| Crystal | Symmetry | Case | Theory | Result |
|---|---|---|---|---|
| tetragonal As2 O1 S1 Sr5(101) | #123 | top layer half a plane of Sr2O, then Sr | r2SCAN+rVV10 | O surface-atom displacement along the outward normal, referenced to the slab center -0.13 Å |
| hexagonal AlTi3N2 (aluminum titanium nitride) | #194 | (0001) surface plane, top layer Ti, then N and, on the other side, top layer Al, then Ti | r2SCAN | mean surface energy γ 2.44 J/m²; isotropic part of the mean tensile surface stress 1.2 N/m |